Simulation summary

According to DFT (r2SCAN), Bi₂O₅S [#1] has a largest electro-optic tensor element rij of 16.0 pm/V, a (n³r)_max of 191 pm/V and a maximum electro-optic figure of merit n³r/ε (ε along the field) of 6.90 pm/V.

According to r2SCAN and r2SCAN+rVV10, Ga₂Se₃TeZn [#1] has a largest electro-optic tensor element rij of 4.95 pm/V, a (n³r)_max of 99.5 pm/V and a maximum electro-optic figure of merit n³r/ε (ε along the field) of 9.56 pm/V.

At the r2SCAN and r2SCAN+rVV10 level, BFSe [#160] shows a largest electro-optic tensor element rij of 2.05 pm/V, a (n³r)_max of 17.8 pm/V and a maximum electro-optic figure of merit n³r/ε (ε along the field) of 3.31 pm/V.

According to DFT (r2SCAN), CaNb₄O₁₁ [#182] has a largest electro-optic tensor element rij of 2.15 pm/V, a (n³r)_max of 28.2 pm/V and a maximum electro-optic figure of merit n³r/ε (ε along the field) of 0.45 pm/V.